{"formula": "Cr₃La₂Na₂O₁₀", "sg": "Immm", "xc": "DFT (r2SCAN)", "remark": "another spin order may be lower", "magnetic moment [μB/formula unit]": 6.00}
{"formula": "Co₂BaGe₂", "sg": "I4/mmm", "xc": "DFT (r2SCAN)", "net moment per formula unit [μB]": 0.00}